Computed values

BiNi2O4 (Fd-3m) was studied in r2SCAN+U, where its energy above the convex hull equals 56 meV atom⁻¹, its electronic DOS g(EF) equals 0.22 per eV per atom, its unrenormalized Sommerfeld coefficient γ0 equals 3.71 mJ/(mol K²), its density equals 7.67 g/cm³ and its DFT+SOC formation energy equals -1.105 eV atom⁻¹.
Within PBEsol+DMFT, Nb2C (P-3m1) is found to have a linear specific heat coefficient γ of 2.904 mJ/(mol K²). As measured, Nb2C (orthorhombic) has a Sommerfeld coefficient of 0.84 mJ/(mol K²) (low-temperature specific heat).
half-Heusler VRuSb was studied in r2SCAN meta-GGA, where its S_vib(50 K) equals 7.2 J/(mol K), its S_vib(100 K) equals 26.4 J/(mol K), its S_vib(200 K) equals 63.6 J/(mol K), its S_vib(298 K) equals 90.0 J/(mol K), its S_vib(600 K) equals 140.1 J/(mol K) and its S_vib(1000 K) equals 177.9 J/(mol K).
CaNi4B (P6/mmm) was studied in r2SCAN meta-GGA, where its S_vib(50 K) equals 10.8 J/(mol K), its S_vib(100 K) equals 43.8 J/(mol K), its S_vib(200 K) equals 109.8 J/(mol K), its S_vib(298 K) equals 159.0 J/(mol K), its S_vib(600 K) equals 255.6 J/(mol K) and its S_vib(1000 K) equals 330.0 J/(mol K).
Within r2SCAN meta-GGA, Sc6Al2O (Fm-3m) is found to have an energy above the convex hull of 40 meV atom⁻¹, a cohesive energy per atom of 4.76 eV atom⁻¹, an electronic DOS g(EF) of 0.82 per eV per atom, an unrenormalized Sommerfeld coefficient γ0 of 17.46 mJ/(mol K²) and a density of 3.28 g/cm³.
Ni3Ga4 with Cu on 12 of 24 Ni sites and Zn on 16 of 32 Ga sites was studied in r2SCAN meta-GGA, where its excess volume relative to the pure elements equals -7.07 %, its formation energy (E_form) equals -0.237 eV/atom and its decomposition energy (compound minus competing phases) equals 0.033 eV/atom.
Within r2SCAN meta-GGA, La2Ni5Pt5 (Pmmm) is found to have an energy above the convex hull of 73 meV atom⁻¹, a cohesive energy per atom of 5.55 eV atom⁻¹, an electronic DOS g(EF) of 0.66 per eV per atom, an unrenormalized Sommerfeld coefficient γ0 of 18.6 mJ/(mol K²), a density of 12.9 g/cm³ and a DFT+SOC formation energy of -0.568 eV atom⁻¹.
Within GGA-PBEsol, MgSc2In (Fm-3m) is found to have a minimum optical phonon frequency ω_min at the Γ point (imaginary modes negative) of 157.9 1/cm, a mean linear expansion coefficient α at 300 K of 13.27 ppm/K, a Grüneisen coefficient at a temperature of 300 K of 1.427, a Cp (300 K) of 97.80 J/(mol K) and a third-law entropy at 298.15 K of 137.28 J/(mol K).
Within r2SCAN+rVV10, YSn2Se4 (Cmcm) is found to have an energy above the convex hull of 96 meV atom⁻¹, a cohesive energy per atom of 4.14 eV atom⁻¹, an electronic DOS g(EF) of 0.35 per eV per atom, an unrenormalized Sommerfeld coefficient γ0 of 5.88 mJ/(mol K²), a density of 5.81 g/cm³ and a DFT+SOC formation energy of -0.980 eV atom⁻¹.
Within PBEsol+DMFT, SrCo2Sb2 (I4/mmm) is found to have a linear specific heat coefficient γ of 30.825 mJ/(mol K²).
KGa2Mo6N9 (P-6) was studied in r2SCAN, harmonic, at constant volume, where its CV(298 K) from r2SCAN harmonic phonons equals 326 J/(mol K).
Ba2P2O7 (Pnma) was studied in r2SCAN meta-GGA, where its S_vib(50 K) equals 24 J/(mol K), its S_vib(100 K) equals 76 J/(mol K), its S_vib(200 K) equals 164 J/(mol K), its S_vib(298 K) equals 232 J/(mol K), its S_vib(600 K) equals 383 J/(mol K) and its S_vib(1000 K) equals 512 J/(mol K).